Zr3TaC4 (Pm-3m) | r²SCAN | stiffness matrix element C11 537 GPa | stiffness matrix element C12 117 GPa | stiffness matrix element C44 188 GPa
Sr-Mg-Ag compound SrMg10Ag2 (Fmmm) | r²SCAN | stiffness matrix element C11 71.7 GPa | stiffness matrix element C12 27.7 GPa | stiffness matrix element C13 27.0 GPa | stiffness matrix element C22 58.9 GPa | stiffness matrix element C23 35.0 GPa | stiffness matrix element C33 65.5 GPa
Cd2CP2O6Cl2·5H2O (P-1) | r2SCAN+rVV10 | stiffness matrix element C44 9.7 GPa | stiffness matrix element C55 9.6 GPa | stiffness matrix element C66 16.7 GPa | stiffness matrix element C14 -0.1 GPa | stiffness matrix element C15 0.3 GPa | stiffness matrix element C16 5.2 GPa
barium niobium sulfide Ba11Nb6S28 (P1) | r2SCAN+rVV10 | stiffness matrix element C44 14.2 GPa | stiffness matrix element C55 12.9 GPa | stiffness matrix element C66 19.1 GPa | stiffness matrix element C14 2.2 GPa | stiffness matrix element C15 -2.6 GPa | stiffness matrix element C16 2.0 GPa
strontium yttrium zirconium oxide Sr2YZrO6 (P21/c) | r²SCAN | stiffness matrix element C46 3.9 GPa
Zr3TiSb2P2 (P3m1) | r²SCAN | stiffness matrix element C11 185 GPa | stiffness matrix element C12 74.4 GPa | stiffness matrix element C13 90.3 GPa | stiffness matrix element C33 205 GPa | stiffness matrix element C44 112 GPa | stiffness matrix element C14 3.4 GPa
RuP3O9 (P-1) | r²SCAN | stiffness matrix element C11 74.3 GPa | stiffness matrix element C12 9.2 GPa | stiffness matrix element C13 18.2 GPa | stiffness matrix element C22 49.5 GPa | stiffness matrix element C23 3.3 GPa | stiffness matrix element C33 73.3 GPa
silver gold sulfide Ag5Au3S4 (P1) | r²SCAN | stiffness matrix element C45 -5.4 GPa | stiffness matrix element C46 -9.8 GPa | stiffness matrix element C56 5.4 GPa
barium iridium oxide Ba6IrO2 (C2/c) | r2SCAN+rVV10 | stiffness matrix element C44 8.7 GPa | stiffness matrix element C55 6.0 GPa | stiffness matrix element C66 4.6 GPa | stiffness matrix element C15 -1.7 GPa | stiffness matrix element C25 -0.4 GPa | stiffness matrix element C35 -4.0 GPa
Ba3Sr5MnTi7O24 (Cm) | r2SCAN+U | stiffness matrix element C11 290 GPa | stiffness matrix element C12 55.9 GPa | stiffness matrix element C13 104 GPa | stiffness matrix element C22 289 GPa | stiffness matrix element C23 100 GPa | stiffness matrix element C33 210 GPa
cobalt chromium selenide CoCr2Se4 (C2/m) | r²SCAN | stiffness matrix element C46 2.5 GPa
C11H12OS2 (P-1) | r2SCAN+rVV10 | stiffness matrix element C24 -0.4 GPa | stiffness matrix element C25 -1.7 GPa | stiffness matrix element C26 3.0 GPa | stiffness matrix element C34 -1.4 GPa | stiffness matrix element C35 -3.0 GPa | stiffness matrix element C36 1.5 GPa
LiNbO3 (C2/c) | r²SCAN | stiffness matrix element C11 179 GPa | stiffness matrix element C12 116 GPa | stiffness matrix element C13 21.9 GPa | stiffness matrix element C22 165 GPa | stiffness matrix element C23 12.1 GPa | stiffness matrix element C33 122 GPa
Zn3MnSe4 (I-42m) | r²SCAN | stiffness matrix element C11 82.4 GPa | stiffness matrix element C12 51.3 GPa | stiffness matrix element C13 51.5 GPa | stiffness matrix element C33 82.7 GPa | stiffness matrix element C44 34.2 GPa | stiffness matrix element C66 34.3 GPa
Hf2Pd3Ag (P4mm) | r²SCAN | stiffness matrix element C11 214 GPa | stiffness matrix element C12 153 GPa | stiffness matrix element C13 117 GPa | stiffness matrix element C33 259 GPa | stiffness matrix element C44 67.3 GPa | stiffness matrix element C66 106 GPa
Gd-Cd compound GdCd3 (P63/mmc) | r²SCAN | stiffness matrix element C11 76.4 GPa | stiffness matrix element C12 60.0 GPa | stiffness matrix element C13 40.4 GPa | stiffness matrix element C33 118 GPa | stiffness matrix element C44 26.0 GPa